DFT results

* ScNbBi in Fmmm: PBEsol+DMFT Sommerfeld coefficient γ 5.130 mJ/(mol K²)
* Mg2Ni3Si in R-3m, -2% uniaxial strain along [0001]: PBEsol+DMFT Sommerfeld coefficient γ 6.360 mJ/(mol K²)